| compound | space group | theory | mean atomic volume [A^3/atom] |
|---|---|---|---|
| Te$_3$Se$_4$ | R-3m, No. 166 | r2SCAN+rVV10 | 26 |